SrCa3O4 (space group Cmmm), carriers: electrons by a model fitted to full electron-phonon transport (PBEsol, on bands fitted to HSE06's) => best power factor with electrons, as a mean over directions, by a model fitted to full matrix elements 6.7 μW/(cm K²)
γ-CuI by a model fitted to full electron-phonon transport (PBEsol, on bands fitted to HSE06's) => best power factor with electrons, as a mean over directions, by a model fitted to full matrix elements 8.7 μW/(cm K²)